First-principles data

r2SCAN gives Sc2CrFeSi2C (Cm, no. 8) an energy above the hull (EAH) of 17 meV/atom, a cohesive energy per atom of 5.29 eV/atom, a D(E_F) of 0.42 per eV per atom, a bare Sommerfeld coefficient of 7.00 mJ/(mol K²) and a ρ_calc of 4.45 g/cc.
PBEsol+DMFT predicts that the zirconium palladium germanide ZrPdGe (Cmc21, no. 36) has a Sommerfeld coefficient γ of 2.250 mJ/(mol K²).
r²SCAN+U+rVV10 gives the cesium potassium cobalt chloride Cs2KCoCl6 (Immm, no. 71) a 50 K vibrational entropy of 91 J/(mol K), a 100 K vibrational entropy of 196 J/(mol K), a 200 K vibrational entropy of 340 J/(mol K), a 298 K vibrational entropy of 434 J/(mol K), a 600 K vibrational entropy of 604 J/(mol K) and a 1000 K vibrational entropy of 730 J/(mol K).
r2SCAN predicts that the Li-Sr-In compound Li4SrIn8 (I4/mmm, no. 139) has an energy above the hull (EAH) of 34 meV/atom, a cohesive energy per atom of 2.46 eV/atom, a D(E_F) of 0.31 per eV per atom, a bare Sommerfeld coefficient of 9.6 mJ/(mol K²) and a ρ_calc of 5.83 g/cc.
r2SCAN predicts that Mg5CuAu4 (P4/mmm) has an energy above the hull (EAH) of 25 meV/atom, a cohesive energy per atom of 3.11 eV/atom, a D(E_F) of 0.28 per eV per atom, a bare Sommerfeld coefficient of 6.6 mJ/(mol K²), a ρ_calc of 9.47 g/cc and an E_form (SOC) of -0.504 eV/atom.
r²SCAN, harmonic, at constant volume gives LiTa6C6F2 (P-4m2, no. 115) a C_V(298 K) from r2SCAN harmonic phonons of 279 J/(mol K).
r²SCAN+rVV10 gives a-SiNOH (atomic ratio Si:N:O:H = 30:17:10:43, 2.040 g/cm3) (remark: a learned potential made the glass) a S_vib at T = 300 K of 1.24 k_B per atom and a ZPE of 157 meV/atom.
PBEsol+DMFT gives a (010)-oriented surface of niobium copper telluride NbCuTe2 (P21/m, no. 11) (3.8 Å thick) a Sommerfeld coefficient γ of 18.764 mJ/(mol K²).